* SrF₄ in C2/m, valence-band holes: r²SCAN + spin-orbit coupling peak thermoelectric power factor per relaxation time at room temperature 55 ×10¹⁰ W/(m K² s), peak thermoelectric power factor per relaxation time at 600 K 57 ×10¹⁰ W/(m K² s), peak thermoelectric power factor per relaxation time at 900 K 51 ×10¹⁰ W/(m K² s)